DFT results

AlB2 (P6/mmm)
functional: PBE
cell volume V: 25.77 Å³
number of atoms in the cell: 3

Pt2ThP2 (P4/nmm)
functional: r²SCAN
volume of the conventional unit cell: 178.9 Å³
number of atoms in the cell: 10

HgCd2MgS4 (I-42m)
functional: HSE06
cell volume (16 atoms): 397.9 Å³

NbMoN2 (P-3m1)
functional: optB86b-vdW
unit cell volume: 41.82 Å³
number of formula units Z: 1

PtS2 (Pa-3)
functional: rVV10
volume of the unit cell: 212.6 Å³
number of formula units Z: 4

Er3TlTe2 (C2/m)
functional: r2SCAN+rVV10
volume of the unit cell (Z = 4): 681.6 Å³

AlInZnO4 (Imma)
functional: MACE-MPA-0 (machine-learned potential)
conventional cell volume (Z = 4): 322.6 Å³

MoSe2 (P63mc)
functional: SCAN+rVV10
cell volume: 121.1 Å³
number of formula units Z: 2

SnZnCu2SeSTe2 (Cm)
functional: r2SCAN+D3(BJ)-ATM
unit cell volume: 392.9 Å³
number of atoms in the cell: 16

Zr4SrBa3O12 (Pm)
functional: SevenNet-l3i5 (machine-learned potential)
conventional cell volume (20 atoms): 302.9 Å³
volume per atom: 15.14 Å³

LaAg2PS4 (C2/m)
functional: PBEsol
conventional cell volume: 307.0 Å³
number of formula units Z: 2

Ag2Mg2Ba (I4/mmm)
functional: PBE
unit-cell volume: 278.8 Å³
number of atoms in the cell: 10

KBO2 (R-3c)
functional: PBE
unit-cell volume (hexagonal axes): 1084 Å³
number of atoms in the cell: 72

Mn2Rb3F9 (C2)
functional: r2SCAN+U+rVV10
volume of the conventional unit cell: 441.3 Å³
number of atoms in the cell: 28

CsInI2 (R-3m)
functional: r²SCAN
conventional cell volume (hexagonal axes, Z = 3): 605.5 Å³

GaIn2P3 (P3m1)
functional: GFN1-xTB (tight binding)
unit cell volume: 149.2 Å³
number of formula units Z: 1
volume per atom: 24.87 Å³

CuCsCl2 (P1)
functional: r2SCAN+rVV10
unit cell volume: 209.1 Å³
number of formula units Z: 2

GaLaSb2 (C2221)
functional: r2SCAN+rVV10
conventional cell volume (16 atoms): 440.6 Å³

B2 RuZr
functional: PBEsol
conventional cell volume (2 atoms): 33.77 Å³

MgCoAl2 (P42/mnm)
functional: PBE
conventional cell volume (Z = 4): 260.5 Å³

Ag2CaS4 (I41/a)
functional: r²SCAN
conventional cell volume (28 atoms): 595.4 Å³

Sr4Mg4SnGe3 (Pm)
functional: PET-OMAD-S (machine-learned potential)
conventional cell volume: 312.6 Å³
number of formula units Z: 1
volume per atom: 26.05 Å³

ordered Si0.875Ge0.125 (Cm)
functional: GFN1-xTB (tight binding)
unit cell volume: 356.8 Å³
number of atoms in the cell: 16

Ruddlesden–Popper Fe2Sr3O5F2
functional: HSE06
unit-cell volume (24 atoms): 323.3 Å³